First-principles data

With r²SCAN+U, we obtain for Sr$_2$Ca$_6$Mn$_8$O$_{21}$ in P1 a mean atomic volume of 11.9 Å3/atom. Calculations on In$_2$Ga$_3$AlAs$_6$ in P$\bar{4}$m2 with PBEsol yield a mean atomic volume of 24.4 Å3/atom. With r2SCAN, we obtain for ordered Hf$_{0.5}$Zr$_{0.5}$Zn$_2$ in Immm a mean atomic volume of 16.7 Å3/atom. With HSE06, we obtain for Mn$_2$CoSn in F$\bar{4}$3m a mean atomic volume of 15.3 Å3/atom. Calculations on NaP2Se6V in C2 with r²SCAN+rVV10 yield a mean atomic volume of 24.4 Å3/atom. With r2SCAN, we obtain for FrPtF$_6$ in R$\bar{3}$m (biaxial ε$_∥$ = +1%, (0001) plane) (remark: doubtful: two programs disagree under PBEsol) a mean atomic volume of 19.2 Å3/atom. With r²SCAN+U, we obtain for Pb$_2$Mn$_2$Si$_2$O$_9$ in Pca2$_1$ a mean atomic volume of 13.0 Å3/atom. Calculations on Ni$_3$AgCu$_2$Al$_2$ in Pmmm with LDA yield a mean atomic volume of 11.7 Å3/atom.